DFT results

P2 Sc1 Ti1 (P4/mmm) by r2SCAN meta-GGA → volume of the conventional unit cell 68.17 Å³, number of atoms in the cell 4
Ga1 In1 S1 Se2 (Cc) by DFT (PBEsol) → volume of the conventional unit cell (Z = 4) 509.9 Å³
NbMoB2 (Pmc21) by SG4 → volume of the conventional unit cell 85.38 Å³, number of atoms in the cell 8
Tl3AsSe3 (R3m) by DFT (PBEsol) → volume of the conventional unit cell (hexagonal axes) 584.8 Å³, number of formula units Z 3
AgV2O2F5 (I4/mmm) by r2SCAN+rVV10 → volume of the conventional unit cell (20 atoms) 235.2 Å³
half-Heusler HfIrBi (F-43m) by DFT-LDA → volume of the conventional unit cell (12 atoms) 253.5 Å³
As1 Cr2 Mn1 O8 (Cmmm) by r2SCAN+U → volume of the conventional unit cell (Z = 2) 226.1 Å³
C2 Hf3 O1 (C2/m) by DFT (PBEsol) → volume of the conventional unit cell (24 atoms) 289.7 Å³
Cd1 Pd3 (Pmm2) by HSE06 hybrid DFT → volume of the conventional unit cell (Z = 1) 64.03 Å³
Be2 Cd3 Hg3 S12 Zn4 (Cm) by r2SCAN meta-GGA → volume of the conventional unit cell 1033 Å³, number of formula units Z 2
C₁₂H₁₂O₃ (P-1) by r2SCAN+rVV10 → volume of the conventional unit cell (54 atoms) 472.0 Å³
As1 Ba1 Nb1 O6 (P2₁/c) by r2SCAN meta-GGA → volume of the conventional unit cell 562.3 Å³, number of formula units Z 4
TaAu3 (P-6m2) by HSE06 hybrid DFT → volume of the conventional unit cell 70.68 Å³, number of formula units Z 1
rock-salt silicon carbide (Fm-3m) by non-SCC DFTB (tight binding) → volume of the conventional unit cell 91.11 Å³, number of atoms in the cell 8
Cl1 Cu1 F5 Li1 Sr1 (P1) by SevenNet-0 (machine-learned potential) → volume of the conventional unit cell (9 atoms) 133.6 Å³
In1 Rh4 Se8 (F-43m) by MACE-MPA-0 (machine-learned potential) → volume of the conventional unit cell (52 atoms) 1235 Å³, volume per atom 23.76 Å³
Hf2 S2 Se4 Zr1 (Cm) by PET-MAD-S 1.6+D3(BJ) (machine-learned potential) → volume of the conventional unit cell (Z = 2) 438.4 Å³
Ca1 Co2 O14 P4 (P1) by r2SCAN+U → volume of the conventional unit cell (21 atoms) 248.4 Å³, volume per atom 11.83 Å³
As2 In1 Se6 (C2/c) by r2SCAN+rVV10 → volume of the conventional unit cell (36 atoms) 1102 Å³
Ge4 Mg3 Pb4 S16 Tl2 (I-42d) by HSE06 hybrid DFT → volume of the conventional unit cell 2869 Å³, number of formula units Z 4
Ba1 O6 Sr1 Ta1 Tb1 (F-43m) by SevenNet-l3i5 (machine-learned potential) → volume of the conventional unit cell 615.0 Å³, number of atoms in the cell 40
Cl2 F5 In1 Sc2 (I4/mmm) by r2SCAN+rVV10 → volume of the conventional unit cell (20 atoms) 382.4 Å³, volume per atom 19.12 Å³
carbon disulphide (P4₂/mnm) by HSE06+D3 → volume of the conventional unit cell (6 atoms) 186.2 Å³
copper zinc tin sulfide (Pmc2₁) by PET-OMat-S (machine-learned potential) → volume of the conventional unit cell 326.9 Å³, number of atoms in the cell 16, volume per atom 20.43 Å³